DFT results

Compound, Space group, Method, Reflectance (λ = 450 nm) [%], Reflectance (λ = 550 nm) [%], Reflectance (λ = 633 nm) [%], Reflectance (λ = 650 nm) [%]
Pd8AgBi2, C2/m, r2SCAN, 57, 59, 62, 62